PaFe4P12 (space group Im-3) was studied in r²SCAN, where its magnetic moment per atom equals 0.06 Bohr magnetons per atom.
Within r2SCAN+U, Ba2YWO6 (space group R-3m) is found to have a magnetic moment per atom of 0.00 Bohr magnetons per atom.
O3RaZr (space group Pm-3m) was studied in r²SCAN, where its magnetic moment per atom equals 0.00 Bohr magnetons per atom.
Fe3Li4Nb2O16V3 (space group P1) was studied in r2SCAN+U, where its magnetic moment per atom equals 0.25 Bohr magnetons per atom.
Pt3Ni4Si (space group P4/mmm) (at 9 GPa) was studied in PBEsol+SOC, where its magnetic moment per atom equals 0.18 Bohr magnetons per atom.
Within r2SCAN+U, Co2Cu3O6Rh (space group C2/m) is found to have a magnetic moment per atom of 0.00 Bohr magnetons per atom.
Within GGA-PBEsol, MnPt6Sc4Ti (space group P-3m1) is found to have a magnetic moment per atom of 0.30 Bohr magnetons per atom.
Co3FeO12Sr6 (space group C2) was studied in r2SCAN+U, where its magnetic moment per atom equals 0.59 Bohr magnetons per atom.
AlGdH6 (space group R-3m) was studied in r²SCAN, where its magnetic moment per atom equals 0.88 Bohr magnetons per atom.
Within HSE, Mg6SeS5 (space group C2/m) is found to have a magnetic moment per atom of 0.00 Bohr magnetons per atom.
Within rVV10, NpH2 (space group Fm-3m) (+0.8% biaxial strain in the (001) plane) (remark: not the ground state) is found to have a magnetic moment per atom of 1.31 Bohr magnetons per atom.
Within r²SCAN, Rh3SiTa (space group C2/m) is found to have a magnetic moment per atom of 0.00 Bohr magnetons per atom.
CsMn2P2 (space group I4/mmm) was studied in r²SCAN, where its magnetic moment per atom equals 0.00 Bohr magnetons per atom.
Within r2SCAN+D4, WO2(SeO3) (space group P21/c) is found to have a magnetic moment per atom of 0.00 Bohr magnetons per atom.
Within r²SCAN, FeGa2Rh5 (space group I4/mmm) is found to have a magnetic moment per atom of 0.58 Bohr magnetons per atom.
Within r²SCAN, NNp2OP (space group P3m1) is found to have a magnetic moment per atom of 1.20 Bohr magnetons per atom.
Within r2SCAN+U, CaCr2LaO6 (space group Pmn2_1) is found to have a magnetic moment per atom of 0.00 Bohr magnetons per atom.
BCu5O3Se (space group C2/m) was studied in r2SCAN+rVV10, where its magnetic moment per atom equals 0.00 Bohr magnetons per atom.
Within r²SCAN, La2Ni4IrSb3 (space group P-4m2) is found to have a magnetic moment per atom of 0.00 Bohr magnetons per atom.
Within r2SCAN+rVV10, I7ScTe (space group C2/m) is found to have a magnetic moment per atom of 0.00 Bohr magnetons per atom.
Within r²SCAN, CuRuO3 (space group Pmmm) is found to have a magnetic moment per atom of 0.00 Bohr magnetons per atom.
Cd5Na7 (space group C2/m) was studied in r2SCAN+rVV10, where its magnetic moment per atom equals 0.00 Bohr magnetons per atom.
Within r²SCAN, In3Mg5 (space group Fmmm) is found to have a magnetic moment per atom of 0.00 Bohr magnetons per atom.
A film with its surfaces parallel to the (110) planes of AlCuMnPt (thickness of about 11 Å, with substitution of the outermost Al by In) was studied in r²SCAN, where its magnetic moment per atom equals 1.05 Bohr magnetons per atom.